Calculated properties

HfFe5 (F-43m, #216), uniaxial [110] strain of +3.6% by DFT (LDA) -> density of states within about 0.2 eV of the Fermi level 0.964 states/eV per atom, spin polarisation near the Fermi level -23.53 %, largest spin moment on one atom 2.774 μB
Nb2Ru3In (P4/mmm, #123) by DFT-HSE06 -> density of states within about 0.2 eV of the Fermi level 0.586 states/eV per atom
(010)-oriented CoCu3 surface (C2/m, #12), 6.1 Å thick film by WC -> density of states within about 0.2 eV of the Fermi level 0.909 states/eV per atom, spin polarisation near the Fermi level -63.80 %, largest spin moment on one atom 1.850 μB
Y2AuMg (Fm-3m, #225), (111) biaxial strain, ε = -1% by mBEEF -> density of states within about 0.2 eV of the Fermi level 0.701 states/eV per atom, mean Fermi velocity 4.053 10⁵ m/s, energy relative to the unstrained cell 1.986 meV/atom, mean in-plane stress, positive in tension -1.275 GPa